Calculated properties

compound  space group  system  theory  remark  result
film of BN(0001) [P6$_{3}$/mmc] on YF$_{3}$(010) [Pnma]  -  -  r²SCAN+rVV10  -  W$_{sep}$ 0.27 J m⁻²; minimum atom–atom distance between film and substrate 2.87 angstrom; interface dipole -0.14 eV
LaIn$_{2}$Bi  P4/mmm  -  r²SCAN+rVV10  -  absolute value of the nuclear quadrupole coupling constant of indium 226 MHz; highest NQR transition frequency for In 35.7 MHz; EFG V$_{zz}$ (Bi) 51.2 ×10²¹ V/m²; electric field gradient asymmetry η at the bismuth nucleus 0.00; absolute value of the nuclear quadrupole coupling constant of bismuth 522 MHz; highest NQR transition frequency for Bi 87.1 MHz
Zr2Rh3Cd  P-3m1  -  r²SCAN  -  maximum ρλ over the transport axes 14.6 ×10⁻¹⁶ Ω m²
SrCaVF$_{6}$  P$\bar{3}$1c  -  r²SCAN+U  -  bulk modulus B 63 GPa
MgIr$_{4}$Sn$_{6}$  I$\bar{4}$2m  -  r²SCAN  -  Drude plasma frequency 3.04 eV; rms band velocity at the Fermi level 6.56 ×10⁵ m/s; ρ$_{0λ}$ product 36.9 ×10⁻¹⁶ Ω m²; lowest Drude plasma frequency 1.85 eV; max. plasma freq. 3.49 eV; best-axis ρλ 28.7 ×10⁻¹⁶ Ω m²
C$_{26}$H$_{29}$NO$_{6}$  P1  -  r²SCAN+rVV10  -  computed min. direct gap 3.71 eV
Cu2MoO4  C2/c  temperature: 900, bands: hse06, carriers: electrons, doping: 19  phonons at Γ and the response to a field (r²SCAN+U)  -  static relative permittivity supplied to AMSET 11.4; effective polar optical phonon energy 59 meV
LaPt2In  P63/mmc  -  r²SCAN  -  volume 22.0 Å³ per atom
Mg3ZnPb2S4Se2  P1  +1.5% biaxial strain in the (001) plane  r²SCAN  -  computed smallest valence-to-conduction band gap at the same k-point 2.447 eV
Sr$_{2}$Ca$_{2}$Zn$_{2}$Bi$_{3}$As  Cm  -  HSE  doubtful: it includes the strain energy of another functional's geometry  ΔE$_{mix}$ vs. Cmc21 SrCaZnAs$_{2}$ and Cmc21 SrCaZnBi$_{2}$ 10.72 meV/atom
Sr$_{2}$PdO$_{3}$  Immm  -  r²SCAN  -  formation energy from the elements -2.28 eV/atom
Hf$_{6}$AlP$_{2}$  P$\bar{6}$2m  -  r²SCAN  -  avg. Bader vol. (Hf) 17.1 Å³; avg. Bader vol. (Al) 18.9 Å³; avg. Bader vol. (P) 23.1 Å³
Ba$_{2}$NiSbO$_{6}$  Fm$\bar{3}$m  -  HSE  -  magnitude of the largest Ni magnetic moment within atomic spheres 1.44 μ_B
P-6m2 TaN(10-11) on R-3m KErTe2(0001)  -  -  r²SCAN+rVV10 with HSE06 band edges  this method failed a lab check: a barrier's change between two metals on one substrate; 4f levels left out  n-type barrier height 1.67 eV; p-type barrier height -0.03 eV
R-3m KDyS2(0001) on P-3m1 SrMg2N2(0001)  -  -  r²SCAN+rVV10 with HSE06 band edges  4f levels left out  hole barrier from KDyS$_{2}$ into SrMg$_{2}$N$_{2}$ 0.45 eV; electron barrier from SrMg$_{2}$N$_{2}$ into KDyS$_{2}$ 0.66 eV
Zn$_{2}$VN$_{3}$  Cmc2$_{1}$  holmium substitutional on zinc (Ho$_\text{Zn}$), chemical potentials set by the host's decomposition products  r²SCAN with HSE06 band edges  further charges may be stable  defect formation energy at mid-gap 0.12 eV